We ran AM05 on Hf2GeN (P63/mmc) and found that its conventional cell volume (8 atoms) is 118.8 Å³.
When Mn4AsBr5 (C2/m) is calculated with HSE06+D3, the conventional cell volume (Z = 2) is 468.8 Å³.
When orthorhombic platinum monogermanide is calculated with r²SCAN, the conventional cell volume is 131.4 Å³ and the number of formula units Z is 4.
We ran r2SCANh on chalcopyrite-type CuPN2 and found that its conventional cell volume is 152.6 Å³ and its number of atoms in the cell is 16.
We ran r²SCAN on Al4Zn3Sr2Si (P-4m2) and found that its conventional cell volume is 204.4 Å³ and its number of formula units Z is 1.
We ran r²SCAN on GaInCu2Se4 (I-4) and found that its conventional cell volume is 370.7 Å³ and its number of atoms in the cell is 16.
We ran r²SCAN on Zr3Cu2Zn (P4/mmm) and found that its conventional cell volume is 106.1 Å³ and its number of atoms in the cell is 6.
We ran WC on SrGeF6 (strontium hexafluorogermanate) (Fm-3m) and found that its conventional cell volume (Z = 4) is 597.2 Å³.
When SnTm2S5 (Imm2) is calculated with r²SCAN, the conventional cell volume is 406.6 Å³, the number of atoms in the cell is 16 and the volume per atom is 25.41 Å³.
We ran HSE on HfCu2N2 (P-3m1) and found that its conventional cell volume is 55.10 Å³ and its number of formula units Z is 1.
When Pt10NbTi (C2/m) is calculated with GGA-PBEsol, the conventional cell volume (Z = 2) is 361.4 Å³.
When AlMo2W (Ama2) is calculated with r²SCAN, the conventional cell volume is 243.3 Å³, the number of formula units Z is 4 and the volume per atom is 15.20 Å³.
We ran optB88-vdW on vacancy-ordered double perovskite cesium hexaiodoplatinate and found that its conventional cell volume (36 atoms) is 1507 Å³ and its volume per atom is 41.86 Å³.
We ran PET-OMAD-S+D3(BJ) (machine-learned potential) on Al2PSb (P3m1) and found that its conventional cell volume (4 atoms) is 94.97 Å³.
When BiS3 (R3m) is calculated with PBE+D3(BJ), the conventional cell volume (hexagonal axes, 12 atoms) is 289.6 Å³.
We ran SevenNet-l3i5 (machine-learned potential) on LiNO2 (Imm2) and found that its conventional cell volume is 86.58 Å³, its number of formula units Z is 2 and its volume per atom is 10.82 Å³.
We ran r²SCAN on Ta3LaO9 (C2/m) and found that its conventional cell volume (Z = 4) is 732.2 Å³.
We ran r2SCAN+rVV10 on WLu2O6 (P2/c) and found that its conventional cell volume (36 atoms) is 424.8 Å³.
When Na2CaPbBr6 (R3) is calculated with GGA-PBEsol, the conventional cell volume (hexagonal axes) is 948.8 Å³, the number of atoms in the cell is 30 and the volume per atom is 31.63 Å³.
When NiBi17Y6O36 (P1) is calculated with r²SCAN, the conventional cell volume is 1023 Å³, the number of formula units Z is 1 and the volume per atom is 17.05 Å³.
We ran r²SCAN on Al2ZnAuCa (Imm2) and found that its conventional cell volume (10 atoms) is 199.2 Å³.
We ran r2SCAN+U on almandine garnet Al2Fe3Si3O12 and found that its conventional cell volume (160 atoms) is 1536 Å³ and its volume per atom is 9.600 Å³.
We ran r²SCAN on YGe3 (Cmcm) and found that its conventional cell volume (16 atoms) is 330.6 Å³.
When NaBiF4 (sodium bismuth fluoride) (R-3m) is calculated with GGA-PBE, the conventional cell volume (hexagonal axes) is 282.5 Å³ and the number of atoms in the cell is 18.